## C₆H₅O₄N₃ (P-1)
DD-RSH-CAM results
calculated difference between the lowest direct and fundamental band gaps (E_dir − E_g) in DD-RSH-CAM: 0.03 eV

## F13 Ge2 Sc2 Te1 (P-1)
DD-RSH-CAM with spin-orbit coupling results
calculated difference between the lowest direct and fundamental band gaps (E_dir − E_g) in DD-RSH-CAM: 0.00 eV

## hexagonal gallium(III) sulfide (P6₁)
DD-RSH-CAM with spin-orbit coupling results
calculated difference between the lowest direct and fundamental band gaps (E_dir − E_g) in DD-RSH-CAM: 0.00 eV

## B2 H2 In2 K2 O18 P4 (P-1)
DD-RSH-CAM with spin-orbit coupling results
calculated difference between the lowest direct and fundamental band gaps (E_dir − E_g) in DD-RSH-CAM: 0.00 eV

## Cd1 Cu2 Se3 Si1 Te1 (Cm)
DD-RSH-CAM with spin-orbit coupling results
calculated difference between the lowest direct and fundamental band gaps (E_dir − E_g) in DD-RSH-CAM: 0.00 eV

## pyrochlore Y2Hf2O7 (Fd-3m)
DD-RSH-CAM with spin-orbit coupling results
calculated difference between the lowest direct and fundamental band gaps (E_dir − E_g) in DD-RSH-CAM: 0.00 eV

## Ca3 Nb6 O11 (P-3m1)
DD-RSH-CAM with spin-orbit coupling results
calculated difference between the lowest direct and fundamental band gaps (E_dir − E_g) in DD-RSH-CAM: 0.40 eV

## wurtz-stannite Ag₂HgGeS₄
DD-RSH-CAM with spin-orbit coupling results
calculated difference between the lowest direct and fundamental band gaps (E_dir − E_g) in DD-RSH-CAM: 0.00 eV

## Pb3V2O8 (R-3m)
DD-RSH-CAM with spin-orbit coupling results
calculated difference between the lowest direct and fundamental band gaps (E_dir − E_g) in DD-RSH-CAM: 0.18 eV